compound & space group & system & method & four-phonon scattering fraction for heat-carrying phonons at 300 K (BTE, PBEsol) [%] & mean free path at which the normalised cumulative κ$_{ph}$ reaches 0.5 at 300 K in PBEsol BTE calculations [nm] \\
\hline
SrTh2N2F4 & I4/mmm & temperature: 300 & GGA-PBEsol & 8 & 17.2 \\